Simulation summary

Sc2Ir5SiB2 (#127) was studied in HSE06 + spin-orbit coupling, where its intrinsic carrier concentration at 300 K equals 4.6e+21 per cm³, its intrinsic carrier concentration at 600 K equals 4.7e+21 per cm³ and its intrinsic carrier concentration at 900 K equals 4.7e+21 per cm³. The (10-10) facet of Sc2InSe (#194) was studied in r2SCAN+rVV10, where its surface energy γ equals 0.88 J/m^2. Within r2SCAN, MgZrBi (#129) is found to have a zz component of the Mg electric-field-gradient tensor in its principal axis system of -1.38 ×10²¹ V/m², an EFG asymmetry parameter η at the Mg site of 0.00, a Mg quadrupolar coupling magnitude of 6.63 MHz, a highest-frequency Mg NQR line of 1.99 MHz, a zz component of the Zr electric-field-gradient tensor in its principal axis system of 2.87 ×10²¹ V/m² and an EFG asymmetry parameter η at the Zr site of 0.00. Holes in iridarsenite (iridium diarsenide) (#14) was studied in r2SCAN + spin-orbit coupling (remark: The undoped crystal's own electrons and holes change the coefficient by 10 μV/K or more up to 10¹⁸ per cm³ at 900 K, and the second set's often at heavier doping and lower temperature too. Those values hang on the gap, and on giving electrons and holes the same relaxation time. r2SCAN usually makes a gap too narrow. HSE06 gives these bands a gap of 1.28 eV), where its Seebeck coefficient (1e+18 cm⁻³ doping, 900 K) equals 466 μV/K, its Seebeck coefficient (1e+19 cm⁻³ doping, 900 K) equals 528 μV/K, its Seebeck coefficient (1e+20 cm⁻³ doping, 900 K) equals 341 μV/K and its Seebeck coefficient (1e+21 cm⁻³ doping, 900 K) equals 165 μV/K. Within WC, Pd3Pb4 (R-3m) is found to have an average DOS within approximately ±0.2 eV of the Fermi level of 0.436 states/eV per atom. Ba2Sr3Ca3 (#155) was studied in r2SCAN, where its mean atoms-in-molecules (AIM) charge on Ba equals 0.62 e, its mean atoms-in-molecules (AIM) charge on Sr equals 0.62 e and its mean atoms-in-molecules (AIM) charge on Ca equals -1.04 e. Within r2SCAN, CaMnFeSi2 (#119) is found to have a largest spin magnetic moment in an atom-centered sphere of 3.03 μ_B. the crystalline Ag/HfO2 interface was studied in r2SCAN (remark: a learned potential made the glass), where its Φm,vac (separated metal slab) equals 4.497 eV and its unrelaxed Wad equals 0.450 J/m^2. MgSi5 (#157) was studied in r2SCAN, where its calculated density equals 2.29 g/cm3, its energy relative to the most stable decomposition products equals 56 meV atom⁻¹ and its cohesive energy (E_coh) equals 4.17 eV atom⁻¹. LaMoN3 (#161) (T = 300 K) was studied in r2SCAN, where its median mean free path of heat carriers equals 20 nm, its median group velocity of heat-carrying phonons equals 3.0 km/s and its median lifetime of heat-carrying phonons equals 6.9 ps. Ag8GaAl4 (#38) was studied in r2SCAN, where its Im ε_inter at ħω = 0.5 eV equals 141, its Im ε_inter at ħω = 0.75 eV equals 68, its Im ε_inter at ħω = 1 eV equals 38, its Im ε_inter at ħω = 1.25 eV equals 26, its Im ε_inter at ħω = 1.5 eV equals 21 and its Im ε_inter at ħω = 2 eV equals 19. W2Re2Se5Te3 (#156) was studied in rev-vdW-DF2, where its V/N equals 22.1 Å3/atom.